Computed values

We ran PBEsol+DMFT on Nb3VSe8 (Imm2) and found that its electronic heat capacity coefficient γ is 52.19 mJ/(mol K²).
We ran PBEsol+DMFT on Ga2CoRh3 (#10) and found that its electronic heat capacity coefficient γ is 54.096 mJ/(mol K²).